With r2SCAN+rVV10, we obtain for Au1 Bi2 Sr4 in R3̄m a volume of the unit cell (hexagonal axes) of 747.8 Å³, a number of formula units Z of 3 and a volume per atom of 35.61 Å³.

With HSE06, we obtain for Mn1 O6 Sr2 W1 in P2₁/c a unit cell volume of 258.2 Å³ and a number of atoms in the cell of 20.

With PBE, we obtain for Ga1 Li1 Y1 in P6̄2m a cell volume (Z = 3) of 193.0 Å³.

With r2SCAN+rVV10, we obtain for defect chalcopyrite mercury gallium selenide a unit-cell volume (14 atoms) of 357.1 Å³ and a volume per atom of 25.51 Å³.